Computed values

ordered Hf0.5Ti0.5Se2 (P2/m) was studied in r2SCAN+D3(BJ), where its volume of the conventional unit cell equals 141.3 Å³ and its number of atoms in the cell equals 6.
SrNi2Al9 (P6/mmm) was studied in PET-OMat-S (machine-learned potential), where its volume of the conventional unit cell (Z = 1) equals 212.7 Å³.
Within DFT (r2SCAN), TiPdSi (Pnma) is found to have a volume of the conventional unit cell (Z = 4) of 176.4 Å³.
Within DFT (LDA), LaMn2Ga2 (I4/mmm) (remark: not the ground state) is found to have a volume of the conventional unit cell (Z = 2) of 175.1 Å³ and a volume per atom of 17.51 Å³.
Within r2SCAN+U, Cs4Ni3F10 (Cmce) is found to have a volume of the conventional unit cell of 1220 Å³, a number of formula units Z of 4 and a volume per atom of 17.94 Å³.
Within DFT (r2SCAN), Pr2Rh3Si (R-3m) is found to have a volume of the conventional unit cell (hexagonal axes, 18 atoms) of 330.3 Å³.
MgHg4Se2Te3 (I-4m2) was studied in hybrid DFT (HSE06), where its volume of the conventional unit cell equals 643.6 Å³ and its number of atoms in the cell equals 20.
WZrC2 (P-6) was studied in optB86b-vdW, where its volume of the conventional unit cell equals 146.3 Å³, its number of formula units Z equals 3 and its volume per atom equals 12.19 Å³.